{"formula": "TaGaAl₂", "sg": "I4/mmm, #139", "xc": "DFT-PBEsol", "incompressibility [GPa]": 142}
{"formula": "Sc₂NF₂", "sg": "P3̄m1, #164", "xc": "DFT-r2SCAN", "density [g/cm^3]": 3.82, "E_hull (compound itself excluded from the hull) [meV/atom]": 14, "E_coh [eV atom⁻¹]": 6.06, "electronic density of states at the Fermi level N(EF) [per eV per atom]": 0.24}
{"formula": "SrSnO₃", "sg": "Imma, #74", "case": "N_O, Wyckoff site 8g, x = 0.25, y = 0.04, z = 0.25", "xc": "DFT-HSE06", "remark": "The perfect crystal gains by a distortion that a defect or a carrier set off in another calculation, so it is probably unstable at 0 K, and these numbers are for the undistorted form", "full width at half maximum of the emission band at 300 K for hole capture at charge -1 [eV]": 0.64}
{"formula": "Co₈NiPd", "sg": "Pmmm, #47", "case": "1/1 superlattice", "xc": "DFT-r2SCAN", "D(E) averaged from about 0.4 eV below to about 0.4 eV above EF [states/eV per atom]": 0.863, "spin polarization ratio near the Fermi energy [%]": -69.25, "max. atomic spin moment ms [Bohr magnetons]": 1.947}
{"formula": "SnSi₃", "sg": "Pmmn, #59", "case": "(010) plane strained biaxially by -0.75%", "xc": "GFN1-xTB (tight binding)", "strain energy Es [meV/atom]": 1.180, "mean in-plane stress (negative in compression) [GPa]": -1.034}
{"formula": "KAu(SO₄)₂", "sg": "C2/c, #15", "case": "(110) surface plane, outermost layer K, subsurface 2 O", "xc": "DFT-r2SCAN", "surface relaxation Δz of the outer K atoms (relative to the slab center, outward positive) [Å]": -0.24}
{"formula": "AcPaPt₂Ge₂", "sg": "P3̄m1, #164", "xc": "DFT-r2SCAN", "calculated band gap in the presence of spin-orbit coupling [eV]": 0.00}
{"formula": "Ba₃Au₂Bi₄", "sg": "C2/m, #12", "xc": "r2SCAN+rVV10", "electron occupation of the 6p subshell per bismuth atom": 4.0, "occupied Bi 6p band centre relative to EF [eV]": -2.49}
{"formula": "NbRu₃P₂", "sg": "Pmc2₁, #26", "xc": "DFT-r2SCAN", "Drude plasma energy ħΩ_p [eV]": 2.02, "Fermi-surface rms average of vF [×10⁵ m/s]": 1.93, "bulk resistivity × electron mean free path [×10⁻¹⁶ Ω m²]": 24.9, "lowest plasma frequency ωp [eV]": 1.29, "largest principal plasma frequency [eV]": 2.45, "ρλ product along the best axis [×10⁻¹⁶ Ω m²]": 18.6}
{"formula": "Y₃ScO₆", "sg": "Ia3̄, #206", "case": "Y 3d5/2 level", "xc": "DFT-HSE06", "electron binding energy with the valence band edge Ev taken as zero [eV]": 152.71}
{"formula": "junction between In₀.₁₂₅Ga₀.₈₇₅As and In₀.₁₈₇₅Al₀.₃₇₅Ga₀.₄₃₇₅As on InP(001)", "xc": "HSE06 + SOC", "conduction band offset (In₀.₁₈₇₅Al₀.₃₇₅Ga₀.₄₃₇₅As relative to In₀.₁₂₅Ga₀.₈₇₅As) [eV]": 0.342, "valence band offset (In₀.₁₂₅Ga₀.₈₇₅As relative to In₀.₁₈₇₅Al₀.₃₇₅Ga₀.₄₃₇₅As) [eV]": 0.252, "calculated bandgap of In₀.₁₂₅Ga₀.₈₇₅As [eV]": 0.616, "calculated bandgap of In₀.₁₈₇₅Al₀.₃₇₅Ga₀.₄₃₇₅As [eV]": 1.21}
{"formula": "Zr₂AuAl₂", "sg": "P4/mbm, #127", "case": "Ag_Au, substituted fraction x = 1/8", "xc": "AM05", "remark": "doubtful: it includes the strain energy of another functional's geometry", "substitution energy E_sub [eV]": 1.06}
{"formula": "Sc₂Co₃Ga", "sg": "R3̄m, #166", "case": "[11̄00] axis strained uniaxially by +0.5%", "xc": "DFT-r2SCAN", "cell volume per atom [A^3/atom]": 13.9}
{"formula": "InGa2AlSb4", "sg": "Amm2", "case": "-2% biaxial strain in the (100) plane", "xc": "DFT-HSE06", "calculated energy gap [eV]": 0.79}
{"formula": "SrMg₅P₄", "sg": "P3̄m1, #164", "case": "neutral V_P (4-fold site), calculated in a cell of 40 atoms", "xc": "DSH", "remark": "doubtful: the k-mesh, or the interpolation on it, may be too coarse", "calculated max. energy gap near EF [eV]": 0.851, "calculated electronic gap between occupied and empty levels [eV]": 0.311, "total spin moment per cell [Bohr magnetons]": 1, "max. atomic spin moment ms [Bohr magnetons]": 0.029}
{"formula": "RhSnIrO₆", "sg": "P4₂nm, #102", "xc": "DFT-r2SCAN", "D(EF) [per eV per atom]": 0.15}
{"formula": "C₂H₆Zn", "sg": "P2₁/c, #14", "case": "pressure: 1 GPa", "xc": "r2SCAN+D3(BJ)", "electron effective mass [m_e]": 1.41}
{"formula": "GaAl2VO6", "sg": "R3", "case": "at 300 K", "xc": "r2SCAN+U", "lattice thermal conductivity [W/m·K]": 12, "kL (no isotope scattering) [W/m·K]": 12, "κph with boundary scattering for 100 nm grains [W/m·K]": 7.4, "lattice contribution to the thermal diffusivity [mm²/s]": 3.8, "CV [MJ/(m³ K)]": 3.13, "anharmonic linewidth/frequency (heat-capacity-weighted, %)": 1.4}
{"formula": "PbFCl-type SrClF", "xc": "DFT-r2SCAN", "average QTAIM charge of Sr [e]": 1.68, "average QTAIM charge of Cl [e]": -0.82, "average QTAIM charge of F [e]": -0.86}
{"formula": "Ca₂BiI", "sg": "P4/mmm, #123", "xc": "PET-OMat-S (machine-learned potential)", "remark": "without LO-TO splitting", "highest-frequency Γ mode without LO–TO splitting [cm-1]": 160}
{"formula": "HgCdSe₂", "sg": "P3m1, #156", "xc": "r2SCAN+rVV10", "modulus of rigidity [GPa]": 13.0, "Young's modulus [GPa]": 36.0, "Poisson's ratio ν": 0.39, "density [g/cm^3]": 6.81, "modulus of hydrostatic compression [GPa]": 53.3, "Ranganathan–Ostoja-Starzewski anisotropy index": 0.33}
{"formula": "La₂Cu₅Ga₃", "sg": "Ibam, #72", "case": "(110) surface plane", "xc": "DFT-r2SCAN", "surface energy [J m-2]": 1.19}
{"formula": "BiSc3(BO3)4", "sg": "R32", "case": "holes", "xc": "r2SCAN + SOC", "absolute Seebeck coefficient S(T = 900 K) at doping level N = 1e+18 cm⁻³ [μV/K]": 784, "absolute Seebeck coefficient S(T = 900 K) at doping level N = 1e+19 cm⁻³ [μV/K]": 586, "absolute Seebeck coefficient S(T = 900 K) at doping level N = 1e+20 cm⁻³ [μV/K]": 388, "absolute Seebeck coefficient S(T = 900 K) at doping level N = 1e+21 cm⁻³ [μV/K]": 188}
{"formula": "Cu2MgSiSe3S", "sg": "Cm", "xc": "DFT-HSE06", "calculated energy gap [eV]": 2.22}